{"formula": "TaNbW4Mo2", "sg": "P-4m2, #115", "xc": "PBEsol", "E_f [eV per atom]": -0.10}
{"formula": "CoS2", "sg": "Pnnm, #58", "xc": "r2SCAN", "R(450 nm) [%]": 39, "R(550 nm) [%]": 38, "R(633 nm) [%]": 34, "R(650 nm) [%]": 33}
{"formula": "Ca2SiS4", "sg": "Pnma", "case": "S on Si's site, in the growth that favours it most", "xc": "r2SCAN with HSE06 band edges", "formation energy at the VBM for charge state +2 [eV]": 0.28, "formation energy at the VBM for charge state +1 [eV]": 1.11, "formation energy at the VBM for charge state 0 [eV]": 2.32, "formation energy at the VBM for charge state -1 [eV]": 4.56, "formation energy at the VBM for charge state -2 [eV]": 6.98, "formation energy at the VBM for charge state -3 [eV]": 10.68}
{"formula": "SrMgAuGa2", "sg": "Imm2, #44", "xc": "r2SCAN", "calculated band gap [eV]": 0.00}
{"formula": "SrCaIr2Fe2Sn4", "sg": "C222, #21", "xc": "PBEsol+DMFT", "remark": "not the ground state", "largest screened d-shell local moment in the paramagnetic phase [μ_B]": 2.024, "largest instantaneous d-shell moment m_inst [μ_B]": 2.437}
{"formula": "ReTe2", "sg": "P-1, #2", "xc": "HSE06", "calculated direct gap Eg^dir [eV]": 1.14}
{"formula": "WO2I2", "sg": "P4/mmm, #123", "xc": "r2SCAN+rVV10", "C_abs/V of a small sphere in water (400–700 nm) [μm²/μm³]": 31, "C_abs/V of a small sphere in water (700–1350 nm) [μm²/μm³]": 3.8}
{"formula": "Sc4Pd2In5", "sg": "P2/m, #10", "xc": "r2SCAN", "elastic stiffness constant C11 [GPa]": 131, "elastic stiffness constant C12 [GPa]": 52.6, "elastic stiffness constant C13 [GPa]": 60.7, "elastic stiffness constant C22 [GPa]": 111, "elastic stiffness constant C23 [GPa]": 53.8, "elastic stiffness constant C33 [GPa]": 144}
{"formula": "MgCN2(11-20)/trigonal SiO2(10-10) stack, fit 2", "xc": "r2SCAN+rVV10", "shortest interfacial contact distance [angstrom]": 1.72, "interface dipole [eV]": -2.04}
{"formula": "Ba2Ge5Si3O18", "sg": "P-6", "xc": "r2SCAN", "E_f [eV per atom]": -2.47}
{"formula": "Ga5In3Sb8", "sg": "P3m1", "xc": "r2SCANh", "calculated band gap [eV]": 0.30}
{"formula": "Y4AuZn3", "sg": "P4/mmm", "xc": "r2SCAN", "density of states at the Fermi energy including spin-orbit interaction [per eV per atom]": 0.77}
{"formula": "BaNiAl4", "sg": "Cmcm", "xc": "r2SCAN", "E_f [eV per atom]": -0.26}
{"formula": "RuCo4In2Ga", "sg": "I4mm, #107", "xc": "r2SCAN", "net spin moment [μB per atom]": 0.73}
{"formula": "Mg3B6C8", "sg": "P6_3, #173", "xc": "r2SCAN", "shear modulus G [GPa]": 101, "Young's modulus [GPa]": 250}
{"formula": "K2PbSnAs2", "sg": "P3m1, #156", "case": "(11-20) facet, film 10.5 angstroms in thickness", "xc": "rev-vdW-DF2", "remark": "doubtful: it includes the strain energy of another functional's geometry", "surface energy σ [J m⁻²]": 0.52}
{"formula": "Yb2MnS4", "sg": "Fd-3m", "xc": "r2SCAN", "energy above the convex hull [meV atom⁻¹]": 54, "cohesive energy per atom [eV per atom]": 4.49, "ρ_calc [g/cm³]": 5.38, "formation energy with SOC [eV per atom]": -1.791, "density of states at the Fermi energy including spin-orbit interaction [per eV per atom]": 0.71, "lab value": "density = 5.36 g/cm³ (spinel)"}
{"formula": "Ag3CuAu2Sn2", "sg": "Amm2, #38", "xc": "SevenNet-0 (machine-learned potential)", "wavenumber of the lowest-lying optical phonon at the Brillouin zone centre (negative if imaginary) [1/cm]": 11.02}
{"formula": "NbIr3(110)/Hf5Te4(110) stack, fit 3", "xc": "r2SCAN+rVV10", "work of separation [J m⁻²]": 3.20, "shortest interfacial contact distance [angstrom]": 2.52, "ΔΦ (NbIr3 relative to Hf5Te4) [eV]": 1.04}
{"formula": "NiTcF6", "sg": "R-3, #148", "xc": "r2SCAN+U shifted to the HSE06 gap", "direct-transition absorption onset at α = 1 × 10⁴ cm⁻¹ [eV]": 5.11, "calculated absorption onset relative to the band gap [eV]": 0.89, "direct-transition absorption onset at α = 10 × 10⁴ cm⁻¹ [eV]": 5.99, "linear absorption coefficient (direct transitions, 589 nm) [per μm]": 0.00, "theoretical maximum power conversion efficiency of a 0.5 μm thick solar cell from direct absorption [%]": 0.0}
{"formula": "C8H11NO7", "sg": "P-1, #2", "xc": "r2SCAN+rVV10", "elastic stiffness constant C11 [GPa]": 26.2, "elastic stiffness constant C12 [GPa]": 7.7, "elastic stiffness constant C13 [GPa]": 11.7, "elastic stiffness constant C22 [GPa]": 53.9, "elastic stiffness constant C23 [GPa]": 34.7, "elastic stiffness constant C33 [GPa]": 92.1}
{"formula": "C10H5Ag2N3O4", "sg": "Cc, #9", "xc": "r2SCAN+rVV10", "hole effective mass mh* at 9° from the (100) normal [m_e]": 1.3, "mh* (9° from c) [m_e]": 1.7, "hole effective mass along the b axis [m_e]": 37}
{"formula": "MnPdGe", "sg": "P-62m, #189", "case": "(11-21) facet, PdGe-terminated, with Mn beneath and, on the other side, terminated by 2 Ge, with 2 Mn beneath", "xc": "r2SCAN", "average surface formation energy [J m⁻²]": 1.05, "half the trace of the mean surface stress tensor (tensile positive) [N/m]": 1.8}
{"formula": "MgLaNi2As2", "sg": "P-3m1, #164", "xc": "PBEsol", "electronic density of states near the Fermi level (within about 0.2 eV) [states/eV per atom]": 0.503, "modulus of rigidity (Hill average) [GPa]": 56.24, "Young's modulus (Voigt–Reuss–Hill average) [GPa]": 144.6, "elastic stiffness constant C11 [GPa]": 220.9, "elastic stiffness constant C12 [GPa]": 77.43, "elastic stiffness constant C13 [GPa]": 71.61}
{"formula": "C10H22N2O", "sg": "C2/c, #15", "xc": "r2SCAN", "r2SCAN band gap before spin-orbit correction [eV]": 5.33}
{"formula": "AsTeSe2", "sg": "P1", "xc": "r2SCAN + spin-orbit coupling", "remark": "The undoped crystal's own electrons and holes change the coefficient by 10 μV/K or more up to 10¹⁸ per cm³ at 900 K, and the second set's often at heavier doping and lower temperature too. Those values hang on the gap, and on giving electrons and holes the same relaxation time. r2SCAN usually makes a gap too narrow. HSE06 gives these bands a gap of 1.35 eV", "undoped Seebeck coefficient along the best-conducting direction at 600 K [μV K⁻¹]": -625, "undoped Seebeck coefficient along the best-conducting direction at 900 K [μV K⁻¹]": -452, "600 K undoped thermopower along the axis of second-highest σ [μV K⁻¹]": 384, "900 K undoped thermopower along the axis of second-highest σ [μV K⁻¹]": 225, "600 K undoped thermopower along the axis of third-highest σ [μV K⁻¹]": 298, "900 K undoped thermopower along the axis of third-highest σ [μV K⁻¹]": 142}
{"formula": "SrCaO2", "sg": "P4/mmm, #123", "xc": "PBEsol", "remark": "without LO-TO splitting", "highest phonon wavenumber at q = 0 (without LO–TO splitting) [1/cm]": 378}
{"formula": "C10H6I6N2O2", "sg": "P-1, #2", "xc": "rVV10", "bulk modulus K [GPa]": 11}
{"formula": "alpha-AuSe", "sg": "C2/m", "xc": "r2SCAN + spin-orbit coupling", "remark": "The undoped crystal's own electrons and holes change the coefficient by 10 μV/K or more up to 10²¹ per cm³ at 300 K, up to 10²¹ at 600 K and up to 10²¹ at 900 K, and the second set's often at heavier doping and lower temperature too. Those values, of which some even have their sign reversed, hang on the overlap, and on giving electrons and holes the same relaxation time. r2SCAN can close a real gap. HSE06 gives these bands no gap", "undoped σ/τ along the least conducting axis at 300 K [×10¹⁸ per Ω m s]": 0.64, "undoped σ/τ along the least conducting axis at 600 K [×10¹⁸ per Ω m s]": 0.70, "undoped σ/τ along the least conducting axis at 900 K [×10¹⁸ per Ω m s]": 0.81}
{"formula": "IrTaO4", "sg": "P21212", "xc": "r2SCANh, of the electrons alone, at long wavelengths", "n_max − n_min": 0.329, "RI": 2.673}
{"formula": "melt-quenched amorphous Si31As24Se45", "xc": "r2SCAN+rVV10", "remark": "a learned potential made the glass; this method failed its lab check; its conductivities tend to be low", "Allen–Feldman thermal conductivity κAF at T = 600 K [W m⁻¹ K⁻¹]": 0.175}
{"formula": "La3CoNi", "sg": "C2/m, #12", "xc": "r2SCAN", "saturation magnetization [T]": 0.040, "spin polarization at the Fermi level [%]": 0.0}